In the lab, SnTe (Fm-3m) shows a linear thermal expansion coefficient of 21.3 10⁻⁶/K (298 K), a linear thermal expansion coefficient of 20.8 10⁻⁶/K (300 K), a heat capacity of 12.422 cal/(mol K) (298 K) and a standard entropy of 98.7 J/(mol K) (298 K). Calculations on rhombohedral SnTe in R3m, No. 160 with PET-OMAD-S (machine-learned potential) yield a mean linear thermal expansivity at 300 K of 14.63 ppm/K, an α$_{⊥c}$(300 K) of 13.87 ppm/K, a linear thermal expansivity along c at 300 K of 16.15 ppm/K, a Grüneisen constant γ at 300 K of 1.445, a C$_{p}$ at 300 K of 50.14 J/(mol K) and an entropy at 298.15 K of 99.92 J/(mol K).
Measurements on Pd (Fm-3m) find a linear thermal expansion coefficient of 12 10⁻⁶/K (273 to 573 K), a Grüneisen parameter of 2.23 (derived from expansion, compressibility and heat capacity), a heat capacity of 26.1 J/(mol K) (fcc, 298 K) and a standard entropy of 8.9 cal/(mol K) (298 K). Calculations on Pd with PET-OMAD-S (machine-learned potential) yield a mean linear thermal expansivity at 300 K of 13.03 ppm/K, a Grüneisen constant γ at 300 K of 2.958, a C$_{p}$ at 300 K of 24.65 J/(mol K) and an entropy at 298.15 K of 35.51 J/(mol K).